wolframite-type MgWO4 in P2/c, carriers: holes; a thermal average over PBEsol's bands (fitted to HSE06's); conductivity effective mass of holes from the HSE06 band structure: 3.305 mₑ